Within BLYP, titanite-type CaSi$_2$O$_5$ is found to have a bulk modulus of 155 GPa. Experimentally, CaSi2O5 (C2/c) has a bulk modulus of 178.2 GPa (titanite structure, A2/a, isothermal, high-pressure phase, K' fixed at 4, high-pressure X-ray diffraction).
Within DFT-r2SCAN, Mg$_3$Rh$_2$Cu (space group P4/mmm, no. 123) is found to have a bulk modulus of 107 GPa.
Within DFT-r2SCAN, MnFeCo$_2$ (space group P4/mmm, no. 123) is found to have a bulk modulus of 190 GPa.
Within DFT-PBEsol, Cd$_3$ZnTe$_3$S (space group Pmm2, no. 25) is found to have a bulk modulus of 46 GPa.